r2SCAN with HSE06 band edges run on Cu2HgSiSe2S2 (Fmm2, No. 42), N-for-Se substitution (NSe), at the defect's most favorable μ limit (remark: further charges may be stable) finished: formation energy with Fermi level at valence band top (charge 0) = 3.17 eV, formation energy with Fermi level at valence band top (charge -1) = 3.62 eV
DFT (r2SCAN) run on Ba2AlPaO6 (Fm-3m, No. 225) finished: volume = 14.2 Å³/atom
DFT (r2SCAN) run on BaCa4Cu2N4 (P4/ncc, No. 130), 300 K finished: lattice thermal conductivity within one 100 nm grain (a) = 2.3 W/(m K), lattice thermal conductivity within one 100 nm grain (b) = 2.3 W/(m K), lattice thermal conductivity within one 100 nm grain (c) = 3.5 W/(m K)
DFT (r2SCAN) run on MnPt2Au (P4/mmm, No. 123) finished: mean Bader charge (Mn) = 1.12 e, mean Bader charge (Pt) = -0.43 e, mean Bader charge (Au) = -0.27 e
DFT (r2SCAN) run on Y2CoRh (P4/mmm) finished: field gradient Vzz (Y) = -0.15 ×10²¹ V/m², field gradient's asymmetry (Y) = 0.00, field gradient Vzz (Co) = 0.47 ×10²¹ V/m², field gradient's asymmetry (Co) = 0.00, quadrupole coupling size (Co) = 4.81 MHz, highest NQR line (Co) = 1.03 MHz
r2SCAN+rVV10 run on Ba2ZnUTe5 (Cmc21, No. 36) finished: field gradient Vzz (Zn) = 3.91 ×10²¹ V/m², field gradient's asymmetry (Zn) = 0.85, quadrupole coupling size (Zn) = 11.5 MHz, highest NQR line (Zn) = 3.13 MHz
DFT (LDA) run on C5RuSe5 (C2/c) finished: mean electron mass = 3.07 m_e
r2SCAN+U, quasi-harmonic to first order run on BaNd2NiO5 (Immm, No. 71) finished: mean linear thermal expansion at 300 K by r2SCAN+U = 13.0 10⁻⁶/K, mean linear thermal expansion from 300 to 1000 K by r2SCAN+U = 14.05 10⁻⁶/K, mean Grüneisen parameter at 300 K by r2SCAN+U = 2.12, thermal pressure coefficient at 300 K by r2SCAN+U = 5.02 MPa/K
hybrid DFT (HSE06) run on HfSn3S7Se (P3m1) (remark: doubtful: it includes the strain energy of another functional's geometry) finished: energy of formation = -0.75 eV/atom
r2SCAN+U+rVV10 run on LiTl3Co2Cl8 (P-3m1) finished: mean electron mass = 3.60 m_e
r2SCAN with HSE06 band edges run on zinc selenite (ZnSeO3) (Pnma, No. 62), S-for-O substitution (SO), Wyckoff position 8d at (0.19, 0.08, 0.37) (remark: further charges may be stable) finished: zero phonon line (electron capture at charge +2) = 3.57 eV, relaxation energy (electron capture at charge +2) = 2.38 eV, mean phonon energy (electron capture at charge +2) = 29 meV, lower bound on the Huang Rhys factor (electron capture at charge +2) = 83.0, classical barrier to nonradiative capture (electron capture at charge +2) = 0.15 eV, emission peak if radiative (electron capture at charge +2) = 1.20 eV
r2SCAN+rVV10 run on Y3InTe2 (Immm, No. 71) finished: plasma frequency = 2.56 eV, rms Fermi velocity = 5.77 ×10⁵ m/s, resistivity times mean free path = 44.0 ×10⁻¹⁶ Ω m², lowest plasma frequency = 2.11 eV, highest plasma frequency = 2.76 eV, resistivity times mean free path along best axis = 37.6 ×10⁻¹⁶ Ω m²
DFT (r2SCAN) run on Hf3Rh2C2 (I4/mmm) finished: plasma frequency = 3.39 eV, rms Fermi velocity = 5.55 ×10⁵ m/s, resistivity times mean free path = 25.4 ×10⁻¹⁶ Ω m², lowest plasma frequency = 0.97 eV, highest plasma frequency = 4.09 eV, resistivity times mean free path along best axis = 17.6 ×10⁻¹⁶ Ω m²
hybrid DFT (HSE06) run on La3IrNSe (P21/m) finished: calculated band gap with spin-orbit coupling = 0.00 eV
WC run on ZnSn (C2/m, No. 12) finished: density of states within about 0.2 eV of the Fermi level = 0.388 states/eV per atom
r2SCAN+rVV10 run on H14B12O12 (P21/c) finished: energy above hull = 251 meV/atom, cohesive energy = 4.88 eV/atom, density = 2.04 g/cm³